compound; space group; method; colour parameter L*; CIELAB a*; color parameter b*; chroma (C*ab)
Ni6Sc5Ti; Immm, #71; DFT (r2SCAN); 67; 6; -3; 7